DFT results

DFT-HSE06 run on GeAt₄O₁₂ (No. 2), N_O center, Wyckoff 2i, at 0.19 0.04 0.19 in direct coordinates (remark: further charges may be stable) finished: charge-state transition level (2+/3+) referenced to the VBM = 1.17 eV, charge-state transition level (2+/3+) under the CBM = 2.13 eV, charge-state transition level (1-/2+) referenced to the VBM = 1.33 eV, charge-state transition level (1-/2+) under the CBM = 1.97 eV